Computed values

Cs2NiU3O12 (space group #166) | r²SCAN+U | quadrupole coupling size (Ni): 0.431 MHz | highest NQR line (Ni): 0.216 MHz | field gradient Vzz (U): 29.9 ×10²¹ V/m² | field gradient's asymmetry (U): 0.07
CuAuSe3S (space group #11) | DFT-r2SCAN | quadrupole coupling size (S): 23.7 MHz | highest NQR line (S): 12.1 MHz
tetragonal RbCrF3 perovskite (space group #140) | r²SCAN+U | quadrupole coupling size (Cr): 15.5 MHz | highest NQR line (Cr): 7.77 MHz
Mn2TiAl (space group #123) | DFT-r2SCAN | quadrupole coupling size (Ti): 19.2 MHz | highest NQR line (Ti): 4.12 MHz | field gradient Vzz (Al): -1.64 ×10²¹ V/m² | field gradient's asymmetry (Al): 0.00 | quadrupole coupling size (Al): 5.80 MHz | highest NQR line (Al): 1.74 MHz
CaMgPd4Sn2 (space group R-3m) | DFT-r2SCAN | quadrupole coupling size (Mg): 2.84 MHz | highest NQR line (Mg): 0.853 MHz | field gradient Vzz (Sn): 7.34 ×10²¹ V/m² | field gradient's asymmetry (Sn): 0.00
Na3Sc3HfO8 (space group #166) | DFT-r2SCAN | quadrupole coupling size (Sc): 15.2 MHz | highest NQR line (Sc): 3.26 MHz | field gradient Vzz (Hf): 21.2 ×10²¹ V/m² | field gradient's asymmetry (Hf): 0.00 | quadrupole coupling size (Hf): 1728 MHz | highest NQR line (Hf): 370 MHz
Hf2PtZn (space group P4/mmm) | DFT-r2SCAN | quadrupole coupling size (Zn): 6.89 MHz | highest NQR line (Zn): 2.07 MHz
Na3(NO3)(SO4)·H2O (space group P21/m) | r²SCAN+rVV10 | quadrupole coupling size (S): 1.16 MHz | highest NQR line (S): 0.666 MHz